Calculated properties

According to r2SCAN, NbSnS2 (P63/mmc, #194) has a L* colour parameter of 68, a smallest eigenvalue of the plasma frequency tensor of 2.15 eV and a −ε1/ε2 at 633 nm of 0.00.